formula, symmetry, case, method, remark, result
La3Pd3Zn8, "Immm, no. 71", -, r2SCAN meta-GGA, -, 44 component of the elastic stiffness tensor in Voigt notation 23.1 GPa; 55 component of the elastic stiffness tensor in Voigt notation 37.3 GPa; 66 component of the elastic stiffness tensor in Voigt notation 38.3 GPa
Hg2IO, "C2/c, no. 15", -, r2SCAN+rVV10, -, Hg–O nearest-neighbor distance 2.13 Å; Hg–I nearest-neighbor distance 3.07 Å
MoPd4, "I4/m, no. 87", "biaxial ε∥ = +3%, (001) plane", r2SCAN meta-GGA, -, V/N 15.2 A^3/atom
AgBr4LiPb, "Imma, no. 74", -, r2SCAN+rVV10, -, average Bader charge of Li 0.92 e; average Bader charge of Ag 0.51 e; average Bader charge of Pb 1.18 e; average Bader charge of Br -0.65 e
monoclinic As2Te3 (201)/h-YInO3 (10-10) interface, -, -, r2SCAN+rVV10, -, interfacial work of separation 0.34 J m-2; shortest nearest-neighbor distance across the interface 2.70 Å; interfacial dipole energy 0.02 eV
Al5CaMg7, "Imm2, no. 44", -, r2SCAN meta-GGA, -, 44 component of the elastic stiffness tensor in Voigt notation 26.5 GPa; 55 component of the elastic stiffness tensor in Voigt notation 29.2 GPa; 66 component of the elastic stiffness tensor in Voigt notation 27.4 GPa
Ag12Al6Ga, "R-3, no. 148", -, r2SCAN meta-GGA, -, absorptive part of the interband relative permittivity at 3 eV 9.1; absorptive part of the interband relative permittivity at 5 eV 4.1
AlC2TaTi2, "P63/mmc, no. 194", -, r2SCAN meta-GGA, -, ΔEf -0.84 eV/atom
S2Se4Sn2Zr, "P3m1, no. 156", +2.4% [0001] uniaxial strain, HSE06+D3(BJ), -, frequency of the lowest Γ-point optical mode (negative values denote imaginary frequencies) 21.64 cm⁻¹
LiYI4, C2/m, -, HSE06+D3, -, energy relative to the ordered P2/m structure 40.17 meV/atom
AuCLa2Ru, "P4/mmm, no. 123", -, r2SCAN meta-GGA, -, bulk resistivity times mean free path along the axis where the product is largest 19.1 ×10⁻¹⁶ Ω m²
GaGeSbSe, "P3m1, no. 156", -, r2SCAN+rVV10, -, band gap pressure coefficient -186 meV/GPa; calculated band-gap deformation potential dE_g/d ln V 4.24 eV; calculated volume deformation potential of the minimum direct band gap 4.01 eV; K 22.9 GPa
Sc6TaSbO2, Fm-3m, on the lattice of Sc6TaNbO2, SevenNet-0 (machine-learned potential), -, frequency of the lowest Γ-point optical mode (negative values denote imaginary frequencies) -242.7 cm⁻¹
CrMnO4V, "Imma, no. 74", -, GW (G0W0@r2SCAN), -, magnitude of the valence-band-edge exchange splitting 0.95 eV; separation of the spin-resolved conduction band edges Ec↑ and Ec↓ 1.04 eV; quasiparticle weight at the valence band maximum 0.64; spectral weight of the quasiparticle peak at the CBM 0.63
Cu2AuIn2, P3m1, -, GGA-PBEsol, -, density of states N(E) averaged over approximately EF ± 0.2 eV 0.258 states/eV per atom; Hill-averaged shear modulus GH 37.78 GPa; modulus of elasticity (Hill average) 101.3 GPa; elastic stiffness c11 152.8 GPa; elastic stiffness c12 99.46 GPa; elastic stiffness c13 54.54 GPa
Ba2GeSnZn2, "P-6m2, no. 187", -3% [0001] uniaxial strain, GGA-PBEsol, -, density of states N(E) averaged over approximately EF ± 0.2 eV 0.271 states/eV per atom; applied uniaxial stress (σ > 0 for tension) -1.466 GPa
AtLa2NO, "C2/m, no. 12", -, r2SCAN+rVV10, -, convex hull distance ΔE_hull 0.0 meV/atom; D_calc 6.95 g cm⁻³; spin-orbit-corrected formation energy per atom -2.392 eV/atom
CsS4Sb2, "P-1, no. 2", -, r2SCAN+rVV10, -, Pugh's ductility index (B/G) 1.73; compressional wave velocity 3.02 km s⁻¹; transverse sound velocity 1.72 km s⁻¹; mean acoustic wave velocity 1.92 km s⁻¹; Debye temperature θD 188 K; minimum phonon thermal conductivity 0.39 W m-1 K-1
NiS3Se4Y8, "R-3m, no. 166", -, r2SCAN meta-GGA, -, real permittivity ε′ at 633 nm -1.7; ε2 at 633 nm 5.9
CeCs2O3, "Cmc21, no. 36", -, HSE06 hybrid DFT, -, calculated minimum direct energy gap 4.05 eV
C15H12N6O3Zn, "P-1, no. 2", -, r2SCAN+rVV10, -, convex hull distance ΔE_hull 384 meV/atom; cohesive energy Ec 4.95 eV/atom; D_calc 1.61 g cm⁻³
Y2Au on H-terminated diamond(001), -, -, r2SCAN with HSE06 band edges, this method failed its lab check, electron injection barrier 3.15 eV; hole injection barrier 2.15 eV
BiPS4, Ibca, on the r2SCAN+rVV10 structure, LC-ωPBE, -, calculated energy band gap 6.76 eV
rhombohedral FeF3, R-3c, -, the RPA on two polymorphs, -, RPA correction to the energy difference E − E_start 0.0 meV/atom; RPA energy relative to the starting structure 0.0 meV/atom
B2Ti2V, "P4/mbm, no. 127", -, r2SCAN meta-GGA, -, magnitude of the V quadrupole coupling constant 3.11 MHz; highest-frequency V NQR line 0.667 MHz; Vzz at the B nucleus 0.32 ×10²¹ V/m²; ηQ(B) 0.08; magnitude of the B quadrupole coupling constant 0.315 MHz; highest-frequency B NQR line 0.158 MHz
Y(HCO2)3, "R3m, no. 160", -, r2SCAN meta-GGA, -, Kurtz–Perry effective second-harmonic generation coefficient dKP 1.49 pm/V; max. d_SHG (all polarizations parallel) 2.12 pm/V; Miller δ 0.198 pm/V
As3P2Sc6Se, "C2/m, no. 12", -, r2SCAN meta-GGA, -, DOS at EF 0.18 per eV per atom
colusite Cu13Ge3S16W, -, at a temperature of 300 K, r2SCAN meta-GGA, -, ω at 50% κph accumulation 36 cm⁻¹; ω at 90% κph accumulation 54 cm⁻¹
BaCaCl6Tl2, "P21/c, no. 14", -, r2SCAN+rVV10, -, Vzz at the Ca nucleus 0.42 ×10²¹ V/m²; ηQ(Ca) 0.59; magnitude of the Ca quadrupole coupling constant 0.418 MHz; highest-frequency Ca NQR line 0.086 MHz
Bi2ILaO4, "P4/mmm, no. 123", at a temperature of 300 K, r2SCAN meta-GGA, -, force from third-order IFCs as % of that from second-order IFCs at classical thermal displacements 16; percentage contribution of four-phonon processes to the scattering of heat-carrying phonons 17; percentage contribution of tunneling to thermal conductivity 4
AuGeN2Ti4, "P-6m2, no. 187", -, r2SCAN meta-GGA, -, Ti–N nearest-neighbor distance 2.07 Å; Ti–Ge nearest-neighbor distance 2.70 Å; Ti–Au nearest-neighbor distance 2.84 Å
Br6OsTl, "C2/c, no. 15", -, r2SCAN+rVV10, -, magnetic moment 0.00 μB/atom